Computed values

According to PET-MAD-S 1.6 (machine-learned potential), tetragonal Br2 Li4 Se2 Sr1 (P4/mmm) has a unit cell volume of 231.4 Å³, a number of atoms in the cell of 9 and a volume per atom of 25.71 Å³.
According to r2SCAN+D3, tetragonal Ga1 Zr2 (I4/mcm) has a unit cell volume of 240.2 Å³ and a number of formula units Z of 4.
According to HSE, monoclinic Au1 Nb4 (C2/m) has a unit cell volume (Z = 2) of 176.4 Å³.
At the SevenNet-l3i5 (machine-learned potential) level, monoclinic cadmium hafnate (C2/m) shows a unit cell volume (20 atoms) of 283.6 Å³.
At the GGA-PBEsol level, trigonal Al1 As1 Ga1 P3 (P3m1) shows a unit cell volume (6 atoms) of 124.0 Å³.
At the PET-MAD-S 1.6 (machine-learned potential) level, monoclinic WO3 (P21/c) shows a unit cell volume (Z = 8) of 433.8 Å³ and a volume per atom of 13.56 Å³.
According to GGA-PBEsol, monoclinic Ir1 Mn1 Zn4 (C2/m) has a unit cell volume of 160.2 Å³, a number of formula units Z of 2 and a volume per atom of 13.35 Å³.
At the MS2 level, wurtzite MgSe (P63mc) shows a unit cell volume (4 atoms) of 104.7 Å³.
At the r²SCAN level, hexagonal As1 Na1 Zn1 (P-6m2) shows a unit cell volume of 67.68 Å³ and a number of atoms in the cell of 3.
According to PBE+D3(BJ), monoclinic Hf1 S4 Zr1 (C2/m) has a unit cell volume of 519.6 Å³ and a number of formula units Z of 4.
At the r²SCAN level, Eu2H3Br (P-3m1) shows a unit cell volume (Z = 1) of 100.1 Å³ and a volume per atom of 16.69 Å³.
At the GFN1-xTB (tight binding) level, monoclinic Al1 Ga1 In2 N4 (C2) shows a unit cell volume of 234.7 Å³, a number of formula units Z of 2 and a volume per atom of 14.67 Å³.